Calculated properties

- Ga₉ZrSc₂ [P4/mmm]: r²SCAN shear modulus 35.2 GPa, Young's modulus 93.3 GPa, Poisson ratio 0.33, density 6.61 g/cm³, hydrostatic bulk modulus 89.7 GPa, universal anisotropy index 0.30
- La3AlTe6 [Cmc21]: r²SCAN formation energy -1.54 eV per atom
- Ni₂Ge(101)/La₂Si₂O₇(001) junction: r2SCAN+rVV10 (remark: this method failed a lab check: work of separation) work of separation 0.93 J/m²
- La2AgSi [Amm2]: r²SCAN elastic constant (C44) 16.2 GPa, elastic constant (C55) 24.1 GPa, elastic constant (C66) 35.8 GPa
- ordered Ga₀.₂₅Al₁.₇₅O₃ [R3̄], hole trapped by its own lattice distortion: r²SCAN trapping energy 0.85 eV, level above valence band 2.40 eV, distortion energy 1.55 eV
- (0001) magnesium zirconate surface [R3̄]: r²SCAN surface ionization energy 6.12 eV
- GaZnAgS₃ [Cm]: r2SCAN+SOC undoped conductivity over relaxation time (900 K) 0.0031 ×10¹⁸ per Ω m s
- MnCr₅Si₂ [P4̄m2]: r²SCAN site moments (Mn) 2.00 μB